(111)-oriented L12 GeNi3 surface, terminated by GeNi3 over GeNi3 / r²SCAN / surface energy: 1.81 J/m²
orthorhombic ruthenium sesquisilicide / r²SCAN / electron Frohlich coupling: 0.894 / electron polaron binding: 33 meV / electron polaron mass: 1.4 m_e / hole Frohlich coupling: 0.409 / hole polaron binding: 15 meV / hole polaron mass: 0.31 m_e
AgCaCuSn2 (I-4m2, #119) / r²SCAN / resistivity times mean free path along worst axis: 17.5 ×10⁻¹⁶ Ω m²
CsRbMn2Br6 (P-6m2) / r²SCAN (remark: not the ground state) / net moment: 1.00 μB per atom